## Cu₃Y₃Sb₄ in I-43d, element: Sb
r2SCAN, harmonic, at constant volume results
harmonic heat capacity at 298 K by r2SCAN: 240 J/(mol K)